With r²SCAN, we obtain for V₂FeW (space group P4/mmm) a unit-cell volume of 52.24 Å³ and a number of formula units Z of 1.
Calculations on Ga₃Al₂P₄Sb (space group R3m) with HSE06 yield a unit-cell volume (hexagonal axes, 30 atoms) of 659.9 Å³.
Calculations on Al₂Ti₂O₇ (space group Fd-3m) with N12 yield a unit-cell volume (88 atoms) of 841.8 Å³ and a volume per atom of 9.566 Å³.
Calculations on Pb₃Br₂Cl₄ (space group P2₁2₁2₁) with r²SCAN+rVV10 yield a unit-cell volume (36 atoms) of 962.6 Å³.
With PBEsol, we obtain for BaCa₂ZnO₄ (space group Cmmm) a unit-cell volume (Z = 2) of 225.9 Å³ and a volume per atom of 14.12 Å³.
With PBEsol, we obtain for CaPt₂Ga₂ (space group I4/mmm) a unit-cell volume of 187.1 Å³, a number of formula units Z of 2 and a volume per atom of 18.71 Å³.
Calculations on Nb₂VMo (space group Fm-3m) with AM05 yield a unit-cell volume (16 atoms) of 251.7 Å³ and a volume per atom of 15.73 Å³.
With PBEsol, we obtain for ScMnCo₄ (space group F-43m) a unit-cell volume (24 atoms) of 297.7 Å³.